{"compound": "intermetallic Ti2PtAu", "space_group": "P4/mmm", "system": "fixed Ti2PtPd cell", "method": "MS-PBEl", "net moment [μB/atom]": 0.4}
{"compound": "Y2SnF8 (yttrium tin fluoride)", "space_group": "C2/m", "method": "DFT-HSE06", "theoretical band gap [eV]": 5.2}
{"compound": "ScGa2AlO6 (scandium gallium aluminum oxide)", "space_group": "C2/c", "system": "600 K", "method": "DFT-r2SCAN", "lattice thermal conductivity within one 100 nm grain (a) [W/(m K)]": 3.4, "lattice thermal conductivity within one 100 nm grain (b) [W/(m K)]": 3.8, "lattice thermal conductivity within one 100 nm grain (c) [W/(m K)]": 5.3}
{"compound": "Ag2MgNiF6 (silver magnesium nickel fluoride)", "space_group": "Fm-3m", "method": "r2SCAN+U", "energy above hull [meV/atom]": 24, "density [g/cm³]": 5.64}
{"compound": "YLuAl2O6", "space_group": "P-3m1", "method": "SCAN", "median energy of the optical transitions [eV]": 11.08}
{"compound": "intermetallic Mo5RhIr4", "space_group": "P4/mmm", "method": "DFT-r2SCAN", "energy of formation [eV/atom]": -0.3}
{"compound": "Sr8Mn2FeN8 (strontium manganese iron nitride)", "space_group": "C2/m", "system": "(110) facet, top layer Sr, then N", "method": "DFT-r2SCAN", "outer atoms move out from slab middle (Sr) [Å]": -0.09}
{"compound": "BaThSb2", "space_group": "R-3m", "method": "r2SCAN+rVV10", "field gradient Vzz (Ba) [×10²¹ V/m²]": -2.95, "field gradient's asymmetry (Ba)": 0.00, "quadrupole coupling size (Ba) [MHz]": 16.9, "highest NQR line (Ba) [MHz]": 8.43, "field gradient Vzz (Th) [×10²¹ V/m²]": 1.96, "field gradient's asymmetry (Th)": 0.00}
{"compound": "Ni2SeTe2V", "space_group": "P21/m", "method": "r2SCAN+rVV10", "remark": "metallic, and in good metals electrons carry most of the heat", "bulk over shear modulus": 1.76, "longitudinal sound speed [km/s]": 2.93, "transverse sound speed [km/s]": 1.67, "mean sound speed [km/s]": 1.85, "Debye temperature [K]": 199, "minimum lattice thermal conductivity [W/(m K)]": 0.45}
{"compound": "NaTa6C6 (sodium tantalum carbide)", "space_group": "I4/mmm", "method": "DFT-r2SCAN", "shear modulus [GPa]": 116, "Young's modulus [GPa]": 288}
{"compound": "intermetallic ScMgSn2", "space_group": "P4/mmm", "method": "DFT-r2SCAN", "permittivity at 633 nm (ε1)": -10, "permittivity at 633 nm (ε2)": 18}
{"compound": "SnPb3O6 (tin lead oxide)", "space_group": "R3", "method": "DFT (LDA)", "mean electron mass [m_e]": 0.78}
{"compound": "Pt2SSe", "space_group": "P-4m2", "system": "-3% uniaxial strain along [110]", "method": "DFT-HSE06", "volume [Å³/atom]": 20}
{"compound": "BaF2Fe2O7P2", "space_group": "Pmmn", "method": "r2SCAN+U", "rms displacement along one axis at 0 K (Ba) [Å]": 0.039, "rms displacement along one axis at 0 K (Fe) [Å]": 0.044, "rms displacement along one axis at 0 K (P) [Å]": 0.040, "rms displacement along one axis at 0 K (O) [Å]": 0.058, "rms displacement along one axis at 0 K (F) [Å]": 0.069}
{"compound": "TiIrSi (titanium iridium silicide)", "space_group": "Pnma", "method": "DFT-r2SCAN", "colour CIELAB (L*)": 76, "colour CIELAB (a*)": 1, "colour CIELAB (b*)": 3, "colour CIELAB (C*)": 3}
{"compound": "CuZnPdO4 (copper zinc palladium oxide)", "space_group": "Imma", "method": "DFT-r2SCAN", "rms displacement at 298 K (Pd, a) [Å]": 0.059, "rms displacement at 298 K (Pd, b) [Å]": 0.052, "rms displacement at 298 K (Pd, c) [Å]": 0.059, "rms displacement at 298 K (O, a) [Å]": 0.076, "rms displacement at 298 K (O, b) [Å]": 0.071, "rms displacement at 298 K (O, c) [Å]": 0.080}
{"compound": "TaNiAs (tantalum nickel arsenide)", "space_group": "Pnma", "method": "DFT-r2SCAN", "electrons per atom (filled shells, Ta 5d)": 4.3, "band centre from the Fermi level (filled shells, Ta 5d) [eV]": -3.34, "electrons per atom (filled shells, Ni 3d)": 8.9, "band centre from the Fermi level (filled shells, Ni 3d) [eV]": -2.73, "electrons per atom (filled shells, As 4s)": 1.5, "band centre from the Fermi level (filled shells, As 4s) [eV]": -13.49}
{"compound": "intermetallic CaIrGa", "space_group": "Pnma", "method": "DFT-r2SCAN", "permittivity at 633 nm (ε1)": 0.43, "permittivity at 633 nm (ε2)": 24}
{"compound": "ordered Si0.5Ge0.125Sn0.375", "space_group": "Pmm2", "system": "external pressure of 0.5 GPa", "method": "PET-OMAD-S (machine-learned potential)", "remark": "without LO-TO splitting", "top optical phonon [cm-1]": 438}
{"compound": "K2HgZn2Br6 (potassium mercury zinc bromide)", "space_group": "P-1", "method": "r2SCAN+rVV10", "energy above hull [meV/atom]": 61, "cohesive energy [eV/atom]": 2.58, "density [g/cm³]": 4.13, "formation energy with spin-orbit coupling [eV/atom]": -1.221}
{"compound": "Cu11Mn13O32 (copper manganese oxide)", "space_group": "R3", "method": "r2SCAN+U", "theoretical least direct gap [eV]": 0.48}
{"compound": "La8PtGe5 (lanthanum platinum germanide)", "space_group": "I-4", "method": "DFT-r2SCAN", "electrons per atom (filled shells, La 5d)": 2.0, "band centre from the Fermi level (filled shells, La 5d) [eV]": -1.89, "electrons per atom (filled shells, La 4f)": 0.2, "band centre from the Fermi level (filled shells, La 4f) [eV]": -1.34, "electrons per atom (filled shells, Pt 5d)": 8.9, "band centre from the Fermi level (filled shells, Pt 5d) [eV]": -3.53}
{"compound": "intermetallic BaCaPd4Sn2", "space_group": "P-6m2", "method": "DFT-r2SCAN", "permittivity at 633 nm (ε1)": -3.0, "permittivity at 633 nm (ε2)": 6.0}
{"compound": "Cd4SSe2Te", "space_group": "I-42m", "method": "r2SCAN+rVV10", "mean on site force constant (Cd) [N/m]": 87, "mean on site force constant (Te) [N/m]": 114, "mean on site force constant (Se) [N/m]": 116, "mean on site force constant (S) [N/m]": 122}